DFT results

compound  space group  method  result
FeAsTe  P21/c  HSE06  average volume per atom 17.6 Å³ per atom
YAu₃F₁₂  R3̄c  r2SCAN  bulk modulus K 49 GPa
RbTlNiBr₆  P312  r²SCAN+U+rVV10  effective density of states for holes at T = 300 K 5.2e+20 per cm³; valence-band separation Ev1 − Ev2 within the VBM spin channel 0.00 eV; splitting between the highest spin-up and highest spin-down valence states 0.13 eV
BaCaFeSe₃  Cmcm  r²SCAN+rVV10  principal EFG component Vzz at the Ba site 3.28 ×10²¹ V/m²; electric field gradient asymmetry η at the barium nucleus 0.77; modulus of the barium nuclear quadrupole coupling e²Qq/h 18.7 MHz; highest NQR transition frequency for Ba 10.2 MHz; principal EFG component Vzz at the Ca site 0.60 ×10²¹ V/m²; electric field gradient asymmetry η at the calcium nucleus 0.79